DFT results

When zirconium monosulfide (ZrS) [P4/nmm, no. 129] is calculated with HSE03, the cell volume is 70.79 Å³ and the number of formula units Z is 2. We ran PBE on hcp magnesium metal [P63/mmc, no. 194] and found that its unit cell volume is 45.74 Å³ and its number of atoms in the cell is 2. When MnTiTaO6 [P42nm] is calculated with r²SCAN+U, the unit-cell volume (18 atoms) is 196.9 Å³ and the volume per atom is 10.94 Å³. When HfMnIr2B2 [P-62m, no. 189] is calculated with PBE, the cell volume (18 atoms) is 215.5 Å³. When PdCu [C2/m, no. 12] is calculated with PET-MAD-S 1.6 (machine-learned potential), the unit cell volume is 106.1 Å³ and the number of atoms in the cell is 8. When SrCu4As2 [R-3m, no. 166] is calculated with r2SCAN, the cell volume (hexagonal axes, Z = 3) is 354.0 Å³. We ran MACE-MPA-0+D3(BJ) (machine-learned potential) on ScSbSe2Te [R3m, no. 160] and found that its unit cell volume (hexagonal axes) is 393.6 Å³ and its number of formula units Z is 3. We ran MACE-MPA-0 (machine-learned potential) on Ni2Cu [Immm, no. 71] and found that its unit-cell volume is 67.34 Å³, its number of formula units Z is 2 and its volume per atom is 11.22 Å³. We ran TM on Hg2Be2SSe3 [P3m1, no. 156] and found that its volume of the unit cell is 172.9 Å³ and its number of formula units Z is 1. We ran HSE06 on CaMgPtGaO6 [R3] and found that its unit cell volume (hexagonal axes, 30 atoms) is 324.6 Å³ and its volume per atom is 10.82 Å³. When Zn7HgSe2Te4S2 [P1, no. 1] is calculated with PBEsol, the volume of the conventional unit cell is 400.2 Å³ and the number of formula units Z is 1. When MnV2O4 [Fd-3m] is calculated with vdW-DF3-opt2, the unit cell volume (56 atoms) is 591.4 Å³. We ran PBEsol on YNi2GeAs [I4mm, no. 107] and found that its volume of the conventional unit cell is 155.3 Å³ and its number of atoms in the cell is 10. When NbWSi4 [C2/m, no. 12] is calculated with SevenNet-l3i5 (machine-learned potential), the unit cell volume (12 atoms) is 171.4 Å³. We ran r²SCAN+U on AuHfTiO5 [P21/c, no. 14] and found that its unit-cell volume is 820.5 Å³ and its number of atoms in the cell is 64. When Ta2PtAl5 [P4/mmm, no. 123] is calculated with r2SCAN, the volume of the unit cell (Z = 1) is 126.6 Å³.